First-principles data

According to SevenNet-0 (machine-learned potential), τ-Co21Hf2B6 has a volume of the conventional unit cell of 1179 Å³, a number of atoms in the cell of 116 and a volume per atom of 10.16 Å³.
At the HSE level, Nb2VCr (C2) shows a volume of the conventional unit cell (8 atoms) of 121.0 Å³.